CdSn<sub>0.75</sub>Si<sub>0.25</sub>As<sub>2</sub> [I-42d, tetragonal], statistically disordered mixed crystal | r2SCAN+rVV10 | mean nearest neighbour distances (Sn–As) 2.61 Å | mean nearest neighbour distances (Si–As) 2.38 Å